First-principles data

At the r2SCAN+rVV10 level, orthorhombic Cs4BiH in #36 shows a total magnetic moment per formula unit of 0.00 μB.

At the r2SCAN+U level, orthorhombic CuZn2As2O6 in #55 shows a total magnetic moment of 0.00 μB/formula unit.

At the r2SCAN level, tetragonal Ba3Ta2O7 in #139 shows a magnetic moment per formula unit of 0.00 μB.

At the PBE level, orthorhombic Ba2ZnBi2 in #72 shows a M_tot of 0.00 μB per formula unit.

According to r2SCAN, cubic ScZrCu2 in #225 has a total spin moment per formula unit of 0.00 μB.

According to r2SCAN, tetragonal Sm3Er2Pt2Pb in #121 (remark: 4f moments left out) has a total magnetic moment of 0.00 μB per formula unit.

According to PBE+U, orthorhombic Ir3CoO6 in #65 (remark: another spin order may be lower) has a magnetic moment of 2.63 μB per formula unit.

According to PBE+U, orthorhombic HfNbTi2O8 in #35 (remark: another spin order may be lower) has a total magnetic moment of 1.03 μB per formula unit.